Simulation summary

tetragonal CuHfF2 (space group I-4)
functional: r2SCAN
remark: the magnetic order is undecided
magnetic moment per formula unit: 0.05 μB

orthorhombic NiAl3Ge3 (space group Cmmm)
functional: r2SCAN
magnetic moment per formula unit: 0.00 μB

hexagonal Pt2SnGe2 (space group P6_3/mmc)
functional: r2SCAN
magnetic moment per formula unit: 0.00 μB

rhombohedral Sr6YFe(BO3)6 (space group R-3)
functional: r2SCAN+U
magnetic moment per formula unit: 5.00 μB

cubic CuNi2O4 (space group Fd-3m)
functional: PBEsol
magnetic moment per formula unit: 0.61 μB

monoclinic PdNi (space group C2/m)
functional: r2SCAN
magnetic moment per formula unit: 1.15 μB

monoclinic OsAlO4 (space group P2_1/c)
functional: HSE06
remark: other calculations of this phase find no net moment
magnetic moment per formula unit: 1.00 μB

monoclinic V3PdAu2 (space group C2/m)
functional: r2SCAN
magnetic moment per formula unit: 0.00 μB

Ni9InSn2 (space group P-6m2)
functional: AM05
remark: another spin order may be lower
magnetic moment per formula unit: 3.36 μB

monoclinic ZnWO4 (space group P2/c)
functional: r2SCAN
magnetic moment per formula unit: 0.00 μB

cubic NbCo2Pt (space group Fm-3m)
functional: LDA
remark: another spin order may be lower
magnetic moment per formula unit: 0.58 μB

tetragonal Zr3Ir5Be2 (space group P4/mbm)
functional: r2SCAN
magnetic moment per formula unit: 0.00 μB

tetragonal Pb16PdZr3Ti12O48 (space group P4mm)
functional: HSEsol
magnetic moment per formula unit: 0.00 μB

tetragonal Rb4IrO5 (space group I4)
functional: r2SCAN
magnetic moment per formula unit: 0.00 μB

RhCo6Pt (space group P-6m2)
functional: PBEsol
magnetic moment per formula unit: 11.37 μB

tetragonal Pb4Sn11WTe16 (space group I4/mmm)
functional: r2SCAN+rVV10
remark: the magnetic order is undecided
magnetic moment per formula unit: 3.89 μB

cubic Ti2IrGa (space group Fm-3m)
functional: PBE
magnetic moment per formula unit: 0.00 μB

rhombohedral SrReF6 (space group R-3)
functional: LDA
remark: other calculations of this phase find no net moment
magnetic moment per formula unit: 3.00 μB

Mg3Pd4Si (space group P4/mmm)
functional: r2SCAN+rVV10
magnetic moment per formula unit: 0.00 μB

monoclinic ErTaO4 (space group P2/c)
functional: SOGGA
remark: other calculations of this phase find no net moment
magnetic moment per formula unit: 3.0 μB

orthorhombic AgBiSeCl2 (space group Cmcm)
functional: r2SCAN+rVV10
magnetic moment per formula unit: 0.00 μB

orthorhombic LaZr2N4 (space group Pnma)
functional: r2SCAN
magnetic moment per formula unit: 0.88 μB

triclinic CoZrF6 (space group P-1)
functional: r2SCAN+U
magnetic moment per formula unit: 3.00 μB

tetragonal LiTlSe2 (space group I-4m2)
functional: r2SCAN+rVV10
magnetic moment per formula unit: 0.00 μB